Calculated properties

| Crystal | Symmetry | Theory | Conventional cell volume (8 atoms) [Å³] |
|---|---|---|---|
| GaAl3N4 | P-43m | r²SCAN | 85.20 |